Simulation summary

* Rb3LaNp2Te6 (C2/m, #12), 237Np Mössbauer resonance: r²SCAN+rVV10 Np isomer shift δ (vs. NpAl2) 24 mm/s